Simulation summary

r2SCAN+rVV10+SOC run on CuGa4AlTe8 [P-42m] finished: volume of the unit cell (Z = 1) = 417.8 Å³
PBEsol run on Ga3N2As [P3m1] finished: unit cell volume = 175.1 Å³, number of atoms in the cell = 12